First-principles data

Compound, Symmetry, Functional, Result
Hg4TeSe2S, P-42m, r2SCAN meta-GGA, unit cell volume 241.5 Å³; number of atoms in the cell 8; volume per atom 30.19 Å³
zincblende MgSe, -, r2SCAN meta-GGA, unit cell volume 210.4 Å³; number of formula units Z 4
Al4Sn3Ta3S20, P1, r2SCAN meta-GGA, unit cell volume (Z = 1) 651.9 Å³
BaSrNBr, R3m, r2SCAN+rVV10, "unit cell volume (hexagonal axes, Z = 3) 312.2 Å³"
BaMg2NiH8, P-3m1, r2SCAN+rVV10, unit cell volume (Z = 1) 121.6 Å³; volume per atom 10.13 Å³
VPd, P4/mmm, DFT (PBEsol), unit cell volume (2 atoms) 27.22 Å³
Al2NP, P-6m2, PBE+D2, unit cell volume (4 atoms) 75.99 Å³; volume per atom 19.00 Å³
LaAuZn2Sn, I4mm, PET-MAD-S 1.6 (machine-learned potential), unit cell volume 218.4 Å³; number of atoms in the cell 10; volume per atom 21.84 Å³
BaYAgIn, Imm2, DFT (PBEsol), unit cell volume 231.7 Å³; number of atoms in the cell 8
Sc5AsSe4, Immm, MACE-MPA-0 (machine-learned potential), unit cell volume (Z = 2) 408.6 Å³
Mg4P2Te, R-3m, HSE06 hybrid DFT, unit cell volume (hexagonal axes) 446.0 Å³; number of formula units Z 3
VMnAl2, Imm2, r2SCAN meta-GGA, unit cell volume 101.5 Å³; number of formula units Z 2
Ho6PuO12, R-3, r2SCAN meta-GGA, unit cell volume (hexagonal axes) 780.3 Å³; number of formula units Z 3; volume per atom 13.69 Å³
fcc Cu, -, DFT (PBEsol), unit cell volume (4 atoms) 45.34 Å³
scheelite SrWO4, I41/a, PET-OMat-S (machine-learned potential), unit cell volume (24 atoms) 368.0 Å³
NaNO2, Imm2, AM05, unit cell volume 112.2 Å³; number of atoms in the cell 8
CsRb2I3Br6, C2/m, HSE06 hybrid DFT, unit cell volume 979.2 Å³; number of formula units Z 2
Ta2MnVPt4, Cmmm, SevenNet-l3i5 (machine-learned potential), unit cell volume (Z = 2) 246.6 Å³; volume per atom 15.41 Å³
GeSb, R3m, rVV10, unit cell volume (hexagonal axes) 367.0 Å³; number of formula units Z 6
Rb2RhNp2S6, C2/m, r2SCAN+rVV10, unit cell volume (Z = 2) 595.3 Å³
RbLiSe, P4/nmm, r2SCAN meta-GGA, unit cell volume 159.5 Å³; number of formula units Z 2
Sn4S7Se, Pm, PBE+D3(BJ), unit cell volume (12 atoms) 275.4 Å³
ScAlTe3, Cmc21, HSE06+D3, unit cell volume 587.8 Å³; number of atoms in the cell 20
Li4PH, I41/a, r2SCAN+D4, unit cell volume 340.8 Å³; number of formula units Z 4